Compound	Space group	Functional	Remark	Magnetic moment [Bohr magnetons per atom]
Ba3SnH5	R-3m	r2SCAN	-	0.00
CuAl2-type Ta2Ni	I4/mcm	PBE	-	0.00
rhombohedral Ba$_{4}$Cu$_{7}$P$_{13}$Si$_{3}$	No. 161	r2SCAN	-	0.00
MgPdAs	F-43m	r2SCAN	-	0.00
YTh2Pd2	R-3	r2SCAN	the magnetic order is undecided	0.12
hexagonal B$_{4}$CO$_{6}$Si	No. 186	r2SCAN	-	0.00
trigonal AsCl$_{5}$Mn$_{4}$	No. 157	r²SCAN+U	-	0.00
orthorhombic NbNiSi	No. 62	r2SCAN	-	0.00
rhombohedral Ge$_{3}$Ra	No. 166	r2SCAN	-	0.00
rhombohedral AsS$_{3}$Tl$_{3}$	No. 160	r²SCAN+rVV10	-	0.00
LuY2CuS4	P4/mmm	r2SCAN	-	0.00
monoclinic neptunium(IV) fluoride (NpF$_{4}$)	No. 5	r2SCAN	-	0.00
tetragonal Co$_{3}$Si$_{6}$V	No. 116	r2SCAN	-	0.00
orthorhombic tripotassium tetrathiovanadate (K$_{3}$VS$_{4}$)	No. 62	r²SCAN+rVV10	-	0.00
CuInTe2	I-42d	HSE06	-	0.00
hexagonal BiNa$_{3}$Sb$_{2}$Sn$_{3}$	No. 186	r2SCAN	-	0.00
indium(II) telluride-II	-	r²SCAN+rVV10	-	0.00
orthorhombic KNa$_{2}$	No. 74	r2SCAN	-	0.00
rhombohedral Be$_{2}$CN$_{2}$V$_{2}$	No. 166	r²SCAN+rVV10	-	0.00
cubic yttrium sesquioxide	No. 206	r2SCAN	-	0.00
2H-barium nickel trioxide	-	r²SCAN+rVV10	-	0.00
Rb2BeTiO4	F-43m	r2SCAN	-	0.00
rhombohedral CaCl$_{6}$Mn	No. 146	r²SCAN+U	-	0.38
hexagonal BaHgMg	No. 194	r2SCAN	-	0.00
hexagonal CaGaGe	No. 187	r2SCAN	-	0.00
trigonal MnNiSeTe	No. 156	LDA	-	0.81
LiPtIn2	Fm-3m	r2SCAN	-	0.00
tetragonal CaO$_{6}$SrZr$_{2}$	No. 105	PBEsol	-	0.00
tetragonal MgNaPt$_{2}$	No. 123	PBE	-	0.00
tetragonal H$_{3}$Ti$_{4}$	No. 131	r2SCAN	-	0.00
h-gallium monotelluride	-	r²SCAN+rVV10	-	0.00
monoclinic KMo$_{3}$Te$_{9}$	No. 8	r²SCAN+rVV10	-	0.00